{"formula": "monoclinic Sr2CaMoO6", "sg": "P2_1/c, monoclinic", "xc": "r²SCAN", "number of electrons in occupied 4d states per Mo atom": 3.3, "occupied Mo 4d band center relative to the valence band maximum [eV]": -3.80, "number of electrons in occupied 2p states per O atom": 5.1, "occupied O 2p band center relative to the valence band maximum [eV]": -1.61}
{"formula": "monoclinic Ti4RuGe", "sg": "C2/m, monoclinic", "xc": "r²SCAN", "remark": "the magnetic order is undecided", "maximum local magnetic moment [Bohr magnetons]": 1.09, "μ0M [T]": 0.06, "abs((N_↑ − N_↓)/(N_↑ + N_↓)) at EF [%]": 1, "magnetic energy difference ΔE = E_other − EFM (lowest-energy other order) [meV per magnetic atom]": -10}
{"formula": "Sc5CoIn4", "sg": "P4/mmm", "xc": "r²SCAN", "unscreened plasma frequency [eV]": 3.76, "Fermi-surface rms average of vF [×10⁵ m/s]": 5.12, "resistivity–mean free path product (ρλ) [×10⁻¹⁶ Ω m²]": 20.5, "lowest plasma frequency ωp [eV]": 2.67, "ωp,max [eV]": 4.20, "figure of merit ρλ along the optimal transport axis [×10⁻¹⁶ Ω m²]": 16.6}
{"formula": "orthorhombic SrCaSn", "sg": "Pnma, orthorhombic", "case": "Sr_i, in the growth limit that most favours this defect", "xc": "r²SCAN with HSE06 band edges", "remark": "further charges may be stable", "E_f(q = 0, EF = E_VBM) [eV]": 2.86}
{"formula": "BiVO4", "sg": "C2", "experiment": "BiVO4 (C2/c): static permittivity 68 (ceramic, microwave frequency)", "xc": "r²SCAN", "static εr": 17}
{"formula": "orthorhombic Cs2UF6", "sg": "Immm, orthorhombic", "xc": "r²SCAN+U", "effective density of states for holes at room temperature [cm^-3]": 1e+21, "VB1–VB2 splitting in the spin channel of the VBM [eV]": 0.20}
{"formula": "orthorhombic Y3SbAs2", "sg": "Immm, orthorhombic", "xc": "r²SCAN+rVV10", "remark": "metallic, and in good metals electrons carry most of the heat", "bulk-to-shear modulus ratio": 1.50, "longitudinal speed of sound [km/s]": 5.03, "shear sound velocity [km/s]": 2.99, "average sound velocity [km/s]": 3.31, "Debye temperature (ΘD) [K]": 332, "theoretical minimum κL [W/(m·K)]": 0.70}
{"formula": "Rb2LiPdF6", "sg": "I4/mmm", "xc": "HSE06", "computed energy gap [eV]": 2.8}